{"compound": "La2ZnO4", "space_group": "Cmce", "method": "r2SCAN+rVV10", "energy of formation [eV per atom]": -3.10}
{"compound": "NiPdAuZn3", "space_group": "I4/mmm", "system": "+0.75% biaxial strain in the (110) plane", "method": "PBEsol", "density of states within about 0.4 eV of the Fermi level [states/eV per atom]": 0.314, "energy relative to the unstrained cell [meV/atom]": 0.900, "mean in-plane stress, positive in tension [GPa]": 1.526}
{"compound": "2D heterostructure MoTeS/WS2", "method": "r2SCAN+rVV10 with HSE06 band edges", "remark": "this method failed a lab check: barrier for holes", "hole barrier from the lower sheet into the upper [eV]": 0.370}
{"compound": "NbPt2Se3", "space_group": "P21/m", "method": "r2SCAN+rVV10", "states at the Fermi level per eV per atom of its element (Pt 5d)": 0.36, "states at the Fermi level per eV per atom of its element (Nb 4d)": 0.51, "states at the Fermi level per eV per atom of its element (Se 4p)": 0.31}